DFT results

Compound; Space group; Theory; Result
Au4Tl2Sb; #2; DFT (r2SCAN); average volume per atom 25 Å³ per atom
ScTaN2; #194; DFT (r2SCAN); "shear modulus 212 GPa; Young's modulus 512 GPa"